Calculated properties

Formula, Space group, Method, Result, experiment
SrCu2O3, Cmmm, r2SCAN, "band gap pressure coefficient 1.8 meV/GPa; calculated bandgap volume deformation potential α_V -0.16 eV; calculated V(∂E_g^dir/∂V) -0.39 eV; relative change in magnetic moment per unit volumetric strain, (dM/M)/(dV/V) 0.08; B 89.6 GPa", -
C₁₄H₄S₁₂, No. 2, r2SCAN+rVV10, band gap pressure coefficient -176 meV/GPa; calculated bandgap volume deformation potential α_V 2.41 eV; calculated V(∂E_g^dir/∂V) 2.12 eV; B 13.7 GPa, -
AuScTe₂, No. 14, r2SCAN+rVV10, band gap pressure coefficient -117 meV/GPa; calculated bandgap volume deformation potential α_V 2.68 eV; calculated V(∂E_g^dir/∂V) 2.68 eV; B 22.9 GPa, -
BaAg₂Se₂, No. 15, r2SCAN+rVV10, band gap pressure coefficient 47.4 meV/GPa; calculated bandgap volume deformation potential α_V -1.99 eV; calculated V(∂E_g^dir/∂V) -2.60 eV; B 42.0 GPa, -
GaAlTe₃, No. 9, r2SCAN+rVV10, band gap pressure coefficient -10.5 meV/GPa; calculated bandgap volume deformation potential α_V 0.32 eV; calculated V(∂E_g^dir/∂V) -1.03 eV; B 30.6 GPa, -
C₁₁H₁₂AgBrN₂, No. 2, r2SCAN+rVV10, band gap pressure coefficient -148 meV/GPa; calculated bandgap volume deformation potential α_V 1.94 eV; calculated V(∂E_g^dir/∂V) 1.93 eV; B 13.1 GPa, -
GeSi₂As₄, No. 121, r2SCAN, band gap pressure coefficient -55.6 meV/GPa; calculated bandgap volume deformation potential α_V 3.22 eV; calculated V(∂E_g^dir/∂V) 2.36 eV; B 57.8 GPa, -
Mg₂MnN₂, No. 12, r2SCAN, "band gap pressure coefficient 20.2 meV/GPa; calculated bandgap volume deformation potential α_V -1.94 eV; calculated V(∂E_g^dir/∂V) -1.28 eV; relative change in magnetic moment per unit volumetric strain, (dM/M)/(dV/V) 0.35; B 95.7 GPa", -
ZnAl₂Se₄ (zinc aluminum selenide), No. 121, r2SCAN, band gap pressure coefficient 84.3 meV/GPa; calculated bandgap volume deformation potential α_V -3.89 eV; calculated V(∂E_g^dir/∂V) -3.89 eV; B 46.1 GPa, "ZnAl2Se4 (defect chalcopyrite, I-4): bulk modulus = 43.7 GPa (second-order Birch-Murnaghan fit, high-pressure X-ray diffraction)"
Bi3O2Se3, I4/mmm, r2SCAN+rVV10, band gap pressure coefficient -11.7 meV/GPa; calculated bandgap volume deformation potential α_V 0.78 eV; calculated V(∂E_g^dir/∂V) 0.81 eV; B 66.2 GPa, -
BaCuB₂O₅, No. 5, r2SCAN, "band gap pressure coefficient 7.8 meV/GPa; calculated bandgap volume deformation potential α_V -0.44 eV; calculated V(∂E_g^dir/∂V) -0.04 eV; relative change in magnetic moment per unit volumetric strain, (dM/M)/(dV/V) 0.07; B 55.6 GPa", -
SrCaSe2, P4/mmm, r2SCAN+rVV10, band gap pressure coefficient -44.3 meV/GPa; calculated bandgap volume deformation potential α_V 2.20 eV; calculated V(∂E_g^dir/∂V) 2.20 eV; B 49.8 GPa, -